r2SCAN meta-GGA predicts that CaFe2O4-type La2BaO4 has an a-axis CTE at 300 K of 19.8 10⁻⁶/K, a linear thermal expansion coefficient αb at 300 K of 8.4 10⁻⁶/K and a c-axis CTE at 300 K of 9.6 10⁻⁶/K.